Simulation summary

Compound	Space group	Functional	Remark	Result
ZrFeGe2	Cmce	r²SCAN	-	unit cell volume (96 atoms) 1523 Å³
P2TeO8	Pnnm	PET-OMat-S (machine-learned potential)	-	unit cell volume 283.6 Å³; number of atoms in the cell 22
layered LiCrO2	R-3m	r²SCAN	not the ground state	unit cell volume (hexagonal axes, 12 atoms) 105.4 Å³; volume per atom 8.784 Å³
YRhGe	P6̄2m	r²SCAN	-	unit cell volume (9 atoms) 166.6 Å³
Ag₂Zn₂In₂TeSe₅	P1	r²SCAN	-	unit cell volume 325.8 Å³; number of atoms in the cell 12
SrCu2Sn	R-3m	PBEsol	-	unit cell volume (hexagonal axes) 266.1 Å³; number of formula units Z 3
Al₃O₄	Imma	PBE	-	unit cell volume (28 atoms) 275.8 Å³; volume per atom 9.850 Å³
Ca₂CN₂I₂	C2/m	PET-OMAD-S (machine-learned potential)	-	unit cell volume 346.6 Å³; number of formula units Z 2
SrMnO₂	P6₃mc	r²SCAN	-	unit cell volume (Z = 2) 123.9 Å³
B1 SrS	-	PET-OMAD-S (machine-learned potential)	-	unit cell volume (8 atoms) 212.7 Å³; volume per atom 26.59 Å³
GaAlO₃	Pmn2₁	SevenNet-0 (machine-learned potential)	-	unit cell volume (10 atoms) 145.6 Å³; volume per atom 14.56 Å³
Mn₅Fe	Cm	HSE06	-	unit cell volume (Z = 2) 121.6 Å³
double perovskite Cs₂AgInBr₆	Fm3̄m	PET-OMAD-S (machine-learned potential)	-	unit cell volume (40 atoms) 1301 Å³; volume per atom 32.52 Å³
tetragonal spinel LiZnNbO₄	P4₃22	revPBE	-	unit cell volume (Z = 4) 327.0 Å³
CoPd₂	Immm	r²SCAN	-	unit cell volume (Z = 2) 83.34 Å³
Hf₂NbTiO₈	P4̄2m	PBEsol	doubtful: the cells may be in different spin or electronic states, so their differences needn't come from the stated change	unit cell volume (12 atoms) 125.5 Å³
LaAgSb2	P4/nmm	r²SCAN	-	unit cell volume 215.3 Å³; number of atoms in the cell 8; volume per atom 26.91 Å³
Fe₂(P₂O₇)Cl₂	P3̄	r²SCAN+U	-	unit cell volume 289.1 Å³; number of formula units Z 1
Ga4OSe5	P3m1	r²SCAN	-	unit cell volume (10 atoms) 237.8 Å³; volume per atom 23.78 Å³
CoIn₂	I4/mcm	PBEsol	-	unit cell volume (Z = 4) 219.1 Å³; volume per atom 18.26 Å³
Nb2Co2GaP	I-42d	r²SCAN	-	unit cell volume 351.0 Å³; number of atoms in the cell 24
Hf₂SnS₅Se	P3m1	LDA	-	unit cell volume 192.8 Å³; number of atoms in the cell 9; volume per atom 21.42 Å³
In4Se3S	P-6m2	PET-OMat-S+D3(BJ) (machine-learned potential)	-	unit cell volume 456.1 Å³; number of atoms in the cell 16; volume per atom 28.51 Å³
Ga₂AlN₂As	P3m1	r²SCAN	-	unit cell volume (Z = 1) 85.82 Å³
Ti₅NbTe₂	P4̄m2	r²SCAN+rVV10	-	unit cell volume 139.2 Å³; number of atoms in the cell 8
NaAlSnTe₄	I4̄	SCAN	-	unit cell volume 518.1 Å³; number of atoms in the cell 14
CaMgRh2N2	P4/mmm	HSE06	-	unit cell volume (6 atoms) 86.80 Å³; volume per atom 14.47 Å³
ordered ZnGa₀.₅Al₀.₅	Pmma	r²SCAN	-	unit cell volume 123.6 Å³; number of atoms in the cell 8; volume per atom 15.45 Å³
CdGaBO₄	Pnma	HSE06	-	unit cell volume (Z = 4) 291.5 Å³
AgGeSiTe₄	P2₁/c	r²SCAN+rVV10	-	unit cell volume 853.4 Å³; number of atoms in the cell 28
rocksalt SnTe	Fm3̄m	LDA	-	unit cell volume (8 atoms) 240.6 Å³; volume per atom 30.08 Å³
Fr₃HBrCl	C2/m	PBEsol	-	unit cell volume (24 atoms) 1005 Å³